[HSE] TlCdRhCl6 (space group P312), -0.5% biaxial strain in the (10-10) plane: minimum optical phonon frequency ω_min at the Γ point (imaginary modes negative) = 30.71 cm⁻¹
[HSE] Y4PdZn (space group P4/mmm): minimum optical phonon frequency ω_min at the Γ point (imaginary modes negative) = 56.86 cm⁻¹
[GGA-PBEsol] Cs4Au2PBi (space group Amm2): minimum optical phonon frequency ω_min at the Γ point (imaginary modes negative) = 23.37 cm⁻¹
[r²SCAN] Cs5H3F2 (space group C2/m): minimum optical phonon frequency ω_min at the Γ point (imaginary modes negative) = 35.89 cm⁻¹, average ε∞ = 2.641, polarization-averaged long-wavelength refractive index = 1.625
[WC] Au2HgSiSe4 (space group I-42m): minimum optical phonon frequency ω_min at the Γ point (imaginary modes negative) = -39.00 cm⁻¹
[r²SCAN] ordered Mg0.5Cd0.5Se (space group P-4m2), +1.5% biaxial strain in the (100) plane, other dimensions held: minimum optical phonon frequency ω_min at the Γ point (imaginary modes negative) = 42.45 cm⁻¹, average ε∞ = 5.221, polarization-averaged long-wavelength refractive index = 2.285
[GGA-PBEsol] BaSeI (space group Immm): minimum optical phonon frequency ω_min at the Γ point (imaginary modes negative) = 37.18 cm⁻¹, average ε∞ = 4.358, polarization-averaged long-wavelength refractive index = 2.088
[GGA-PBEsol] ordered Cd0.5Zn0.5SiSb0.5P1.5 (space group P1): minimum optical phonon frequency ω_min at the Γ point (imaginary modes negative) = 64.53 cm⁻¹
[Stillinger-Weber (force field)] Hg3STe2 (space group Imm2): minimum optical phonon frequency ω_min at the Γ point (imaginary modes negative) = 46.94 cm⁻¹
[GGA-PBEsol] TlPbGaCl6 (space group P3): minimum optical phonon frequency ω_min at the Γ point (imaginary modes negative) = 11.95 cm⁻¹, average ε∞ = 4.147, polarization-averaged long-wavelength refractive index = 2.036, optical birefringence (extraordinary minus ordinary) = -0.186
[r²SCAN] ordered In0.5Al0.5Sb0.25As0.75 (space group P-4m2), -1.5% uniaxial strain along [001]: minimum optical phonon frequency ω_min at the Γ point (imaginary modes negative) = 39.56 cm⁻¹
[HSE03] ZnTiGa2 (space group P4/mmm): minimum optical phonon frequency ω_min at the Γ point (imaginary modes negative) = 150.9 cm⁻¹
[PET-OMAD-S (machine-learned potential)] Pt3SiGe4 (space group R3m): minimum optical phonon frequency ω_min at the Γ point (imaginary modes negative) = 23.13 cm⁻¹
[PET-MAD-S 1.6 (machine-learned potential)] CaHAs (space group Pnma): minimum optical phonon frequency ω_min at the Γ point (imaginary modes negative) = 80.21 cm⁻¹
[GAM] V3SnN (space group Pm-3m): minimum optical phonon frequency ω_min at the Γ point (imaginary modes negative) = 101.4 cm⁻¹
[GGA-PBEsol] ordered HfS0.5Se0.5Te (space group Imm2): minimum optical phonon frequency ω_min at the Γ point (imaginary modes negative) = 54.59 cm⁻¹
[DFT-LDA] Sb2Se2Te (space group R-3m), -3% uniaxial strain along [11-20], other dimensions held: minimum optical phonon frequency ω_min at the Γ point (imaginary modes negative) = 60.96 cm⁻¹
[GGA-PBEsol] AlB2-type VB2 (space group P6/mmm), +4.5% shear strain between [0001] and [1-100]: minimum optical phonon frequency ω_min at the Γ point (imaginary modes negative) = 441.2 cm⁻¹
[SevenNet-0 (machine-learned potential)] Y2ZrO5 (space group Cmcm): minimum optical phonon frequency ω_min at the Γ point (imaginary modes negative) = -64.97 cm⁻¹
[r²SCAN] Zn4S3Te (space group R3m): minimum optical phonon frequency ω_min at the Γ point (imaginary modes negative) = 42.05 cm⁻¹
[r²SCAN+D3(BJ)] Li3PS4 (space group I-42m): minimum optical phonon frequency ω_min at the Γ point (imaginary modes negative) = 102.3 cm⁻¹, average ε∞ = 3.984, polarization-averaged long-wavelength refractive index = 1.996, optical birefringence (extraordinary minus ordinary) = 0.044
[GGA-PBEsol] InAg (space group P6_3/mmc): minimum optical phonon frequency ω_min at the Γ point (imaginary modes negative) = 93.18 cm⁻¹
[PET-OMat-S+D3(BJ) (machine-learned potential)] Ga5P2As2Sb (space group R3m), at 1.5 GPa: minimum optical phonon frequency ω_min at the Γ point (imaginary modes negative) = 35.29 cm⁻¹
[HSE] CaMnSn (space group P4/nmm), on the lattice of CaRhSn: minimum optical phonon frequency ω_min at the Γ point (imaginary modes negative) = 90.88 cm⁻¹
[PET-OMAD-S+D3(BJ) (machine-learned potential)] ordered W0.5Mo0.5S1.75Se0.25 (space group P3m1): minimum optical phonon frequency ω_min at the Γ point (imaginary modes negative) = 23.36 cm⁻¹
[r²SCAN+rVV10] HfSnS2Te2 (space group P-3m1): minimum optical phonon frequency ω_min at the Γ point (imaginary modes negative) = 26.11 cm⁻¹
[r²SCAN] BaCuZnIn (space group R3m): minimum optical phonon frequency ω_min at the Γ point (imaginary modes negative) = 61.44 cm⁻¹
[GFN1-xTB (tight binding)] Al4NP2As (space group Cm), on the lattice of Ga4NP2As: minimum optical phonon frequency ω_min at the Γ point (imaginary modes negative) = 75.75 cm⁻¹
[r²SCAN] TaRhPtZn (space group I-4m2): minimum optical phonon frequency ω_min at the Γ point (imaginary modes negative) = 131.5 cm⁻¹
[r²SCAN] ordered In0.25Ga0.75Sb0.5As0.5 (space group P3m1) (remark: metallic, and in good metals electrons carry most of the heat; the lattice part leaves out scattering by electrons, so may be too high): minimum optical phonon frequency ω_min at the Γ point (imaginary modes negative) = 38.73 cm⁻¹, lattice thermal conductivity (κxx + κyy + κzz)/3 at room temperature = 18.08 W m-1 K-1, lattice thermal conductivity perpendicular to the c axis at room temperature = 19.06 W m-1 K-1, lattice thermal conductivity in the c direction at room temperature = 16.13 W m-1 K-1, lattice thermal conductivity (κxx + κyy + κzz)/3 at room temperature with one isotope per element = 18.32 W m-1 K-1
[GGA-PBEsol] Y2Ir6B (space group Fm-3m): minimum optical phonon frequency ω_min at the Γ point (imaginary modes negative) = 101.9 cm⁻¹, electron-phonon coupling constant λ = 0.225, electronic mean free path at room temperature = 14.78 nm
[PET-OMat-S (machine-learned potential)] ScAg2Al3 (space group P6/mmm): minimum optical phonon frequency ω_min at the Γ point (imaginary modes negative) = -50.51 cm⁻¹